{"compound": "MgNiCu14", "space_group": "#38", "method": "r2SCAN", "states at the Fermi level per eV per atom of its element (Ni 3d)": 0.51, "states at the Fermi level per eV per atom of its element (Cu 3d)": 0.090}